First-principles data

We ran r²SCAN shifted to the HSE06 gap on monoclinic Bi2Rh2TiHf [Pm, No. 6] and found that its RI at 589 nm (vibration direction 31° from a) is 5.77, its n(589 nm) at 12° from c is 5.83 and its nb(589 nm) is 5.86.
When a neutral Si vacancy in C40 VSi2 [P6422] (Si-rich) is calculated with r2SCAN, the E_f is 2.3 eV.
When trigonal WP2O8 [P-3m1, No. 164] is calculated with r²SCAN+rVV10, the average electron effective mass is 0.79 mₑ.
We ran r²SCAN with spin–orbit coupling on electrons in Cu2GeTe3 [Imm2] (remark: The undoped crystal's own electrons and holes change the coefficient by 10 μV/K or more up to 10²⁰ per cm³ at 300 K, up to 10²¹ at 600 K and up to 10²¹ at 900 K, and the second set's often at heavier doping and lower temperature too. Those values, of which some even have their sign reversed, hang on the overlap, and on giving electrons and holes the same relaxation time. r2SCAN can close a real gap) and found that its highest power factor normalised by the relaxation time at 300 K is 1.3 ×10¹⁰ W/(m K² s), its highest power factor normalised by the relaxation time at 600 K is 4.8 ×10¹⁰ W/(m K² s) and its highest power factor normalised by the relaxation time at 900 K is 8.3 ×10¹⁰ W/(m K² s).
We ran LDA on the (100) surface of Cd4ZnS4Te [Imm2] (8.3 Å film) and found that its surface electron affinity χ is 4.4 eV.
We ran r2SCAN on FeNi4Ru [P-1] and found that its cell volume per atom is 11 Å³ per atom.
When holes in orthorhombic SnScAgS4 [Imma, No. 74] is calculated with HSE06 with spin–orbit coupling, the thermoelectric power at 900 K and a carrier density of 1e+18 cm⁻³ is 514 μV/K, the thermoelectric power at 900 K and a carrier density of 1e+19 cm⁻³ is 526 μV/K, the thermoelectric power at 900 K and a carrier density of 1e+20 cm⁻³ is 334 μV/K and the thermoelectric power at 900 K and a carrier density of 1e+21 cm⁻³ is 155 μV/K.
We ran HSE06 on a fluorine-on-oxygen substitution in a-Mg14.29Al28.57O57.14 (mean over sites) (remark: this method failed its lab check; a learned potential made the glass; often metastable) and found that its transition level ε(0/+) measured from the VBM is 5.16 eV and its transition level ε(0/+) measured down from the CBM is 0.02 eV.